Computed values

[r2SCAN] 1T-zirconium disulfide (P-3m1), element: S: energy of a vacancy of S in a face = 3.55 eV